First-principles data

[HSE] Al4SeS3Te2 [#8] (remark: doubtful): effective mass of electrons = 0.50 mₑ
[r2SCAN+rVV10] RbGd2Ag3Te5 [Cmcm]: effective mass of electrons = 0.94 mₑ